compound	space group	case	method	result
(101)-oriented Sr3Ga2O6 surface	I4/mmm	7.6 Å thick film	DFT-HSE06	average nearest-neighbor distance 2.060 angstrom; extent of the slab's atomic coordinates along the surface normal 7.186 angstrom; shortest interatomic distance 1.821 angstrom
PtAg	R-3m	lattice fixed to that of PtPd	DFT-r2SCAN	average nearest-neighbor distance 2.764 angstrom; Ag-site bond length averaged over the 12 nearest neighbours 2.772 angstrom
RhAsTe	P2_13	lattice fixed to that of RhAsSe	DFT-r2SCAN	average nearest-neighbor distance 2.460 angstrom; Te-site bond length averaged over the 4 nearest neighbours 2.542 angstrom
ScClI2	C2/m	two-dimensional (2D) nanosheet, 2L	r²SCAN+D3(BJ)	average nearest-neighbor distance 2.688 angstrom; thickness excluding van der Waals radii 10.27 angstrom; mean layer spacing 6.867 angstrom
CaAgGe2	-	(010)-oriented slab, about 8 Å thick, orientation given in the ordered crystal's axes, with gold in place of the outermost silver	DFT-PBEsol	average nearest-neighbor distance 2.661 angstrom; thickness excluding van der Waals radii 6.800 angstrom; nearest-neighbour distance from a substitution site to the rest of the slab 2.536 angstrom
CaAuBi	P63/mmc	on the lattice of CaAgBi	DFT-r2SCAN	average nearest-neighbor distance 3.012 angstrom; Au-site bond length averaged over the 3 nearest neighbours 2.794 angstrom
6H-ZnS	-	uniaxial [11-20] strain of -3%	DFT-HSE06	average nearest-neighbor distance 2.334 angstrom; minimum distance from S to its nearest neighbors 2.333 angstrom; first-shell S bond distance (max.) 2.349 angstrom
YNb2B6	P6/mmm	(10-10) surface, 14.1 Å film	DFT-r2SCAN	average nearest-neighbor distance 2.012 angstrom; extent of the slab's atomic coordinates along the surface normal 12.63 angstrom; shortest interatomic distance 1.750 angstrom
LaSc2In2N5	C2/m	lattice fixed to that of YSc2In2N5	DFT-r2SCAN	average nearest-neighbor distance 2.225 angstrom; La-site bond length averaged over the 6 nearest neighbours 2.446 angstrom
CuAlSnSe4	Imma	lattice fixed to that of CuIrSnSe4	DFT-r2SCAN	average nearest-neighbor distance 2.466 angstrom; Al-site bond length averaged over the 6 nearest neighbours 2.574 angstrom
Al6TeSe2S3	P3m1	lattice fixed to that of Ga6TeSe2S3	HSE06+D3	average nearest-neighbor distance 2.418 angstrom; Al-site bond length averaged over the 4 nearest neighbours 2.456 angstrom
Zr3Te5Se	R3	on the lattice of Pt3Te5Se	r²SCAN+D3(BJ)	average nearest-neighbor distance 2.705 angstrom; Zr-site bond length averaged over the 6 nearest neighbours 2.764 angstrom
(001)-oriented ScZnIn2 surface	Cmcm	12.4 Å thick film	DFT-r2SCAN	average nearest-neighbor distance 2.939 angstrom; extent of the slab's atomic coordinates along the surface normal 10.29 angstrom; shortest interatomic distance 2.835 angstrom
ZrRuZn2	P4/mmm	on the lattice of ZrRuAu2	DFT-r2SCAN	average nearest-neighbor distance 2.772 angstrom; Zn-site bond length averaged over the 12 nearest neighbours 2.887 angstrom
Mo2RuIr5Al4	I4/mmm	[100] axis strained by +1.6%, remaining dimensions unchanged	DFT-r2SCAN	average nearest-neighbor distance 2.594 angstrom; minimum distance from Al to its nearest neighbors 2.543 angstrom; first-shell Al bond distance (max.) 3.033 angstrom
CsRbCaBrI3	Imm2	lattice fixed to that of CsRbCaClI3	DFT-r2SCAN	average nearest-neighbor distance 3.174 angstrom; Br-site bond length averaged over the 2 nearest neighbours 2.681 angstrom
(001)-oriented TiPt4 surface	Imma	14.0 Å thick film	DFT-r2SCAN	average nearest-neighbor distance 2.671 angstrom; extent of the slab's atomic coordinates along the surface normal 12.46 angstrom; shortest interatomic distance 2.645 angstrom
BeHgS2	Cm	+1.5% biaxial strain in the (001) plane, other dimensions held	DFT-r2SCAN	average nearest-neighbor distance 2.237 angstrom; minimum distance from Hg to its nearest neighbors 2.532 angstrom; first-shell Hg bond distance (max.) 2.588 angstrom
Cd3Zn2SeTe4	I-4m2	(100) surface, 8.8 Å film	DFT-HSE06	average nearest-neighbor distance 2.655 angstrom; extent of the slab's atomic coordinates along the surface normal 7.503 angstrom; shortest interatomic distance 2.421 angstrom
Rb2K2AuBr2Cl	P2/m	+3.6% equibiaxial strain in (001), other strain components zero	DFT-HSE06	average nearest-neighbor distance 3.448 angstrom; minimum distance from K to its nearest neighbors 3.430 angstrom; first-shell K bond distance (max.) 3.525 angstrom
MoReS4	-	two-dimensional (2D) nanosheet, biaxially strained in plane by +3%	DFT-r2SCAN	average nearest-neighbor distance 2.394 angstrom; thickness excluding van der Waals radii 3.043 angstrom; minimum distance from S to its nearest neighbors 2.384 angstrom; first-shell S bond distance (max.) 2.465 angstrom
(001)-oriented LaPdIn2 surface	Cmcm	14.9 Å thick film	DFT-r2SCAN	average nearest-neighbor distance 2.872 angstrom; extent of the slab's atomic coordinates along the surface normal 13.96 angstrom; shortest interatomic distance 2.760 angstrom
Sn3GeS2Se6	P3m1	[1-100] axis strained by +2.4%, remaining dimensions unchanged	r²SCAN+D3(BJ)	average nearest-neighbor distance 2.635 angstrom; minimum distance from Sn to its nearest neighbors 2.597 angstrom; first-shell Sn bond distance (max.) 2.715 angstrom